## Tl6Br3ClF2 in #12
r²SCAN+rVV10 results
enthalpy of formation: -1.25 eV per atom

## Sn2PbMgSe4 in #10
HSE results
calculated band gap E_g: 0.17 eV

## wurtzite-derived Mg2PN3, C substituting for N, crystallographic site 4a located at 0, 0.39, 0.12
r²SCAN with HSE06 band edges results
(+/0) level relative to the valence band maximum: 0.21 eV
(+/0) level's depth below the conduction band minimum: 4.86 eV
(0/-) level relative to the valence band maximum: 1.71 eV
(0/-) level's depth below the conduction band minimum: 3.36 eV

## Sn2Mg2AsP3(1 1 -1) slab in #5, terminated by MgSnP2 over MgSnAsP, from the bulk band edges
r²SCAN+rVV10 results
surface ionization potential: 5.44 eV